DFT results

1. RbLuCuSe3 [Cmcm]: HSE06 theoretical electronic band gap 0.0 eV
2. Li2TaO3 [Immm]: r2SCAN+rVV10 theoretical electronic band gap 0.0 eV
3. WMo2S4Te2 [Cm], +1% uniaxial strain along [010]: HSE06+D3(BJ) theoretical electronic band gap 1.2 eV
4. FrAu2CuSe2 [C2/m], +1% uniaxial strain along [010]: HSE06 theoretical electronic band gap 2.2 eV
5. MoTe2 [P63/mmc]: HSE06+D3 theoretical electronic band gap 0.9 eV [observed: band gap 1.0 eV (indirect, bulk)]
6. Li2CaGeSe4 [I-42m], on the lattice of Li2PbGeSe4: evGW@r2SCAN theoretical electronic band gap 3.1 eV
7. BiSbS2O6F2 [Pm]: RS-DDH theoretical electronic band gap 5.8 eV
8. Zr5ZnBi3 [P6_3/mcm]: r²SCAN theoretical electronic band gap 0.0 eV
9. ClO3F [R3m]: HSE06 theoretical electronic band gap 6.7 eV
10. Pt4CoAl5 [P4/mmm], +4.5% shear strain between [001] and [100]: PBEsol+DMFT theoretical electronic band gap 0.0 eV
11. SrAgSn [P-6m2]: HSE06 theoretical electronic band gap 0.0 eV
12. Lu15ScV16O64 [I-4m2]: HSE06 theoretical electronic band gap 4.5 eV
13. Zr2As [I4/mmm], at 8 GPa: PBEsol theoretical electronic band gap 0.0 eV
14. Ba5Mn3O12F [P63/m]: HSE06 theoretical electronic band gap 3.6 eV
15. alpha-PbO2-type MnF2: GW (G₀W₀@r2SCAN) theoretical electronic band gap 6.1 eV [observed: MnF2 (rutile, P42/mnm): band gap 9.0 eV]
16. Sr4CaS5 [I4/mmm]: GW (G₀W₀@PBEsol) theoretical electronic band gap 3.9 eV
17. GeCl2 [C2/c]: HSE06 theoretical electronic band gap 3.0 eV
18. C2H10K4N2OPbSe4 [P-1]: r2SCAN+rVV10 theoretical electronic band gap 1.6 eV
19. Lu2TaS6 [P-31m]: r2SCAN+D4 theoretical electronic band gap 0.0 eV
20. HfSiGe2O8 [Cmmm], on the lattice of HfTiGe2O8: r2SCAN0 theoretical electronic band gap 4.8 eV
21. layered monoclinic GeSe2: HSE06+D3 theoretical electronic band gap 2.4 eV [observed: band gap 2.5 eV (crystalline)]
22. Zr2CoGa3(10-10) slab [P6_3/mmc], 4.5 Å film: r²SCAN theoretical electronic band gap 0.0 eV
23. ScSiTe3 [R-3]: CAM-B3LYP theoretical electronic band gap 3.8 eV
24. MgSc4S5 [I4/m]: HSE06 theoretical electronic band gap 0.0 eV